First-principles data

| crystal | symmetry | functional | HSE06 direct–fundamental gap difference including SOC [eV] | HSE06 band gap reduction due to spin-orbit coupling [eV] |
|---|---|---|---|---|
| zinc-blende CdS | F-43m | HSE06 with spin-orbit coupling | 0.00 | 0.02 |
| HgSb4Se7 | C2/m | HSE06 with spin-orbit coupling | 0.00 | 0.13 |
| As2CaCu2Mg | P21/m | HSE06 with spin-orbit coupling | 0.50 | 0.02 |